crystal  space group  method  remark  result
Pt2Si  I4/mmm  DFT (r2SCAN)  -  relative change in cell parameter a (%) for a relative volume change of 1% 0.27; % change in c per 1% change in cell volume 0.47
Ta6S  P-1  DFT (r2SCAN)  -  relative change in cell parameter a (%) for a relative volume change of 1% 0.44; percent change in lattice parameter b per 1% change in volume 0.27; % change in c per 1% change in cell volume 0.30
CsFeI3  C2/c  r²SCAN+U+rVV10  -  relative change in cell parameter a (%) for a relative volume change of 1% 0.32; percent change in lattice parameter b per 1% change in volume 0.34; % change in c per 1% change in cell volume 0.34
MnCo2Ga3  P4/mmm  DFT (r2SCAN)  -  relative change in cell parameter a (%) for a relative volume change of 1% 0.34; % change in c per 1% change in cell volume 0.33
Pd(NO3)2  P2_1/c  r²SCAN+rVV10  -  relative change in cell parameter a (%) for a relative volume change of 1% 0.73; percent change in lattice parameter b per 1% change in volume 0.16; % change in c per 1% change in cell volume 0.00
SrCo2Ge2  I4/mmm  DFT (r2SCAN)  In frozen waves, with the same functional and other k-points, the mode nearest to the one at 123 cm⁻¹ lies at 134, so that frequency is doubtful  relative change in cell parameter a (%) for a relative volume change of 1% 0.24; % change in c per 1% change in cell volume 0.51
Y3Co2Ge4  C2/m  DFT (r2SCAN)  -  relative change in cell parameter a (%) for a relative volume change of 1% 0.40; percent change in lattice parameter b per 1% change in volume 0.26; % change in c per 1% change in cell volume 0.35
CaRh2B2  Fddd  DFT (r2SCAN)  -  relative change in cell parameter a (%) for a relative volume change of 1% 0.40; percent change in lattice parameter b per 1% change in volume 0.29; % change in c per 1% change in cell volume 0.31